First-principles data

compound, space group, functional, remark, net magnetic moment [μB per formula unit]
EuB2O3F2, P321, r²SCAN+rVV10, -, 7.00
Sr2ScRuO6, #225, HSE06 hybrid DFT, not the ground state, 3.0
NaGa2F7, #5, r2SCAN meta-GGA, -, 0.00
RbNaSiO3, #9, r2SCAN meta-GGA, -, 0.00
CsEuBi, #129, r²SCAN+rVV10, -, 7.00
NiAuSn2, #164, r²SCAN+rVV10, -, 0.00
Rb3Ca2Br6F, #139, r²SCAN+rVV10, -, 0.00
Tl2UO6, #60, r²SCAN+rVV10, -, 0.00